Simulation summary

We ran r2SCAN + spin-orbit coupling on electrons as charge carriers in thallous perchlorate (Pnma, orthorhombic) and found that its (PF/τ)_max (300 K, abs(S) ≥ 100 μV/K) is 12 ×10¹⁰ W/(m K² s).

We ran HSE06 + spin-orbit coupling on holes in Ga2SnTe (I-42d) and found that its peak relaxation-time-normalized power factor at 300 K is 5.7 ×10¹⁰ W/(m K² s), its peak relaxation-time-normalized power factor at 600 K is 20 ×10¹⁰ W/(m K² s) and its peak relaxation-time-normalized power factor at 900 K is 40 ×10¹⁰ W/(m K² s).

When positive charge carriers (holes) in selenium disulphide (P1, triclinic) is calculated with r2SCAN + spin-orbit coupling, the peak relaxation-time-normalized power factor at 300 K is 11 ×10¹⁰ W/(m K² s), the peak relaxation-time-normalized power factor at 600 K is 25 ×10¹⁰ W/(m K² s) and the peak relaxation-time-normalized power factor at 900 K is 39 ×10¹⁰ W/(m K² s).

We ran HSE06 + spin-orbit coupling on electrons as charge carriers in Ta3LaSr3O12 (R3m, rhombohedral) and found that its (PF/τ)_max (300 K, abs(S) ≥ 100 μV/K) is 8.9 ×10¹⁰ W/(m K² s).

When electrons in BaZnO2 (Cmcm) is calculated with HSE06 + spin-orbit coupling, the peak relaxation-time-normalized power factor at 300 K is 2.4 ×10¹⁰ W/(m K² s), the peak relaxation-time-normalized power factor at 600 K is 8.2 ×10¹⁰ W/(m K² s) and the peak relaxation-time-normalized power factor at 900 K is 17 ×10¹⁰ W/(m K² s).

When electrons as charge carriers in Al5Mo (P6_322, hexagonal) is calculated with r2SCAN + spin-orbit coupling (remark: The undoped crystal's own electrons and holes change the coefficient by 10 μV/K or more up to 10²¹ per cm³ at 300 K, up to 10²¹ at 600 K and up to 10²¹ at 900 K, and the second set's often at heavier doping and lower temperature too. Those values hang on the overlap, and on giving electrons and holes the same relaxation time. HSE06 gives these bands no gap), the peak relaxation-time-normalized power factor at 300 K is 0.0035 ×10¹⁰ W/(m K² s).

We ran HSE06 + spin-orbit coupling on positive charge carriers (holes) in strontium zirconium selenide (Pnma, orthorhombic) and found that its peak relaxation-time-normalized power factor at 300 K is 2.9 ×10¹⁰ W/(m K² s), its peak relaxation-time-normalized power factor at 600 K is 8.3 ×10¹⁰ W/(m K² s) and its peak relaxation-time-normalized power factor at 900 K is 16 ×10¹⁰ W/(m K² s).

We ran HSE06 + spin-orbit coupling on electrons as charge carriers in Sn2ZnBaF8 (P-1, triclinic) and found that its peak relaxation-time-normalized power factor at 300 K is 18 ×10¹⁰ W/(m K² s), its peak relaxation-time-normalized power factor at 600 K is 43 ×10¹⁰ W/(m K² s) and its peak relaxation-time-normalized power factor at 900 K is 61 ×10¹⁰ W/(m K² s).